Al7As5Sb2 (I-4m2, tetragonal) was studied in GFN1-xTB (tight binding), where its cell volume V equals 635.6 Å³ and its number of atoms in the cell equals 28.
Mn2NiGaN (P4/mmm, tetragonal) was studied in vdW-DF-cx, where its unit cell volume equals 53.05 Å³ and its number of atoms in the cell equals 5.
TaMnNi5Rh (Pmmm, orthorhombic) was studied in r2SCAN, where its unit cell volume (8 atoms) equals 97.05 Å³ and its volume per atom equals 12.13 Å³.
AuTeI (P21/c, monoclinic) was studied in PBEsol, where its volume of the conventional unit cell (12 atoms) equals 393.0 Å³.
Within PET-MAD-S 1.6 (machine-learned potential), Ba4SSe3 (R-3m, rhombohedral) is found to have a unit cell volume (hexagonal axes, 24 atoms) of 855.0 Å³ and a volume per atom of 35.62 Å³.
PrAs (praseodymium arsenide) (Fm-3m, cubic) was studied in PBEsol, where its volume of the unit cell equals 216.2 Å³ and its number of formula units Z equals 4.
Within WC, MoB3 (molybdenum triboride) (R-3m, rhombohedral) is found to have a volume of the conventional unit cell (hexagonal axes, 24 atoms) of 217.4 Å³.
Within PBEsol, Mg2HgZnO4 (P4mm) is found to have a unit cell volume of 90.02 Å³, a number of formula units Z of 1 and a volume per atom of 11.25 Å³.
ScY2AlN4 (P2/m, monoclinic) was studied in r2SCAN, where its volume of the conventional unit cell equals 98.42 Å³, its number of formula units Z equals 1 and its volume per atom equals 12.30 Å³.
Within r²SCAN+rVV10, Au4MoTe4 (P1) is found to have a unit cell volume (72 atoms) of 1699 Å³.
Within r²SCAN+rVV10, Na2PbGeTe4 (I-42m, tetragonal) is found to have a cell volume of 488.0 Å³ and a number of atoms in the cell of 16.
Within MACE-MPA-0 (machine-learned potential), Li8IrO6 (P63cm) is found to have a conventional cell volume (30 atoms) of 301.1 Å³.
Within PBEsol, Ag2SrCaMg2Si2N6 (C2, monoclinic) is found to have a unit-cell volume of 354.3 Å³, a number of atoms in the cell of 28 and a volume per atom of 12.66 Å³.
wurtzite aluminum antimonide (P63mc, hexagonal) was studied in WC, where its cell volume (Z = 2) equals 116.4 Å³ and its volume per atom equals 29.11 Å³.
Within r2SCAN, TiTa4 (R-3m) is found to have a conventional cell volume (hexagonal axes, 15 atoms) of 267.8 Å³.
Cu3NbSe2S2 (P-42m, tetragonal) was studied in r²SCAN+rVV10, where its volume of the unit cell (16 atoms) equals 337.3 Å³.
CdZn3S3Se (R3m, rhombohedral) was studied in Stillinger-Weber (force field), where its cell volume (hexagonal axes) equals 523.1 Å³, its number of formula units Z equals 3 and its volume per atom equals 21.80 Å³.
Cs3Ge2Br4Cl3 (Imm2, orthorhombic) was studied in r²SCAN+rVV10, where its cell volume (Z = 2) equals 816.5 Å³.
Ni2ScNbO6 (P4/nmm) was studied in r²SCAN+U, where its conventional cell volume equals 275.2 Å³ and its number of formula units Z equals 2.
NaPbBiO3 (P21/m, monoclinic) was studied in r²SCAN+rVV10, where its unit cell volume (12 atoms) equals 204.4 Å³.
Within r²SCAN+rVV10, BiAuW2O8 (C2/m, monoclinic) is found to have a cell volume (Z = 4) of 643.7 Å³.
Bi2Sb2Te3 (R-3m) was studied in r²SCAN+D4, where its unit cell volume (hexagonal axes) equals 712.3 Å³ and its number of atoms in the cell equals 21.
Within r2SCAN, Rb2SrSnPbSe4 (Cm, monoclinic) is found to have a volume of the unit cell (18 atoms) of 616.7 Å³.
Within PET-OMat-S (machine-learned potential), Na3AgLi4Se4 (P-43m) is found to have a unit cell volume (12 atoms) of 265.6 Å³ and a volume per atom of 22.13 Å³.
Within PET-OMat-S (machine-learned potential), LiCd2GaS4 (I-42m) is found to have a unit-cell volume (Z = 2) of 373.1 Å³ and a volume per atom of 23.32 Å³.
Within rev-vdW-DF2, SiO2 (silica) (P-3m1, trigonal) is found to have a cell volume V (Z = 1) of 28.66 Å³ and a volume per atom of 9.553 Å³.
Within r2SCAN, Rb2LiInF6 (C2/c) is found to have a cell volume (40 atoms) of 779.6 Å³.
Within r²SCAN+rVV10, K2AgPdCl6 (Fm-3m) is found to have a conventional cell volume (40 atoms) of 982.4 Å³.
Bi3RuFe2O9 (C2/m, monoclinic) was studied in r2SCAN, where its volume of the conventional unit cell (30 atoms) equals 380.1 Å³.
K2AmCl6 (P21/c, monoclinic) was studied in r²SCAN+rVV10, where its cell volume V equals 529.4 Å³, its number of formula units Z equals 2 and its volume per atom equals 29.41 Å³.
Rh2SnPb3 (Pn-3m, cubic) was studied in PBEsol, where its conventional cell volume (Z = 2) equals 276.2 Å³.
Al2BP2As (P3m1, trigonal) was studied in LDA, where its unit cell volume (6 atoms) equals 107.5 Å³ and its volume per atom equals 17.92 Å³.